{"formula": "rhombohedral ordered Cs0.5K0.5Br0.5I0.5", "sg": "No. 160", "case": "-1% axial strain in the [0001] direction", "xc": "PBEsol", "static permittivity": 5.7}
{"formula": "rhombohedral Na2ScO6Br", "sg": "No. 148", "xc": "PBEsol", "remark": "doubtful", "static permittivity": 26.8}
{"formula": "rhombohedral CsB2NbO6", "sg": "No. 166", "xc": "PBEsol", "static permittivity": 11.7}
{"formula": "hexagonal K2SiF6", "sg": "P63mc", "xc": "r²SCAN", "static permittivity": 5.5}
{"formula": "monoclinic Al2V4O13", "sg": "No. 12", "xc": "r2SCAN+U", "static permittivity": 29.8}
{"formula": "Li8N2Te", "sg": "I41md", "xc": "r²SCAN", "static permittivity": 15.1}
{"formula": "rhombohedral Na4BaBi2", "sg": "No. 166", "xc": "r²SCAN", "remark": "doubtful", "static permittivity": 20.0}
{"formula": "monoclinic CaY2Se2S2", "sg": "No. 10", "xc": "r2SCAN and r2SCAN+rVV10", "static permittivity": 12.9}